Calculated properties

According to r2SCAN, Nd$_3$AgSiS$_7$ [No. 173] has a heat capacity at 50 K and constant volume of 76 J/(mol K), a heat capacity at 100 K and constant volume of 163 J/(mol K), a heat capacity at 200 K and constant volume of 242 J/(mol K), a heat capacity at 298 K and constant volume of 270 J/(mol K), a heat capacity at 600 K and constant volume of 292 J/(mol K) and a heat capacity at 1000 K and constant volume of 296 J/(mol K).
According to r²SCAN, harmonic, at constant volume, Ti$_5$Si$_4$ [No. 62] has a r²SCAN-calculated harmonic lattice heat capacity C$_v$ at 298 K of 190.8 J/(mol K).
At the r2SCAN level, BaLa$_5$Zn$_4$ [No. 123] shows an energy above the hull (EAH) of 39 meV atom⁻¹, a cohesion energy of 2.99 eV per atom, a density of states at the Fermi level of 0.95 per eV per atom, an unenhanced Sommerfeld coefficient γ of 22.4 mJ/(mol K²) and a theoretical density of 5.87 g/cm^3.
According to r2SCAN, mooihoekite Cu$_9$Fe$_9$S$_{16}$ has an energy above the hull (EAH) of 32 meV atom⁻¹, a cohesion energy of 4.14 eV per atom, a density of states at the Fermi level of 0.27 per eV per atom, an unenhanced Sommerfeld coefficient γ of 22.1 mJ/(mol K²) and a theoretical density of 4.44 g/cm^3. Experiment gives it a density of 4.36 g/cm³ (mooihoekite, measured specific gravity).